First-principles data

Within r2SCAN+rVV10, In1 Sb2 Se6 Tl3 (C2/m) is found to have a cell volume V (Z = 2) of 665.3 Å³.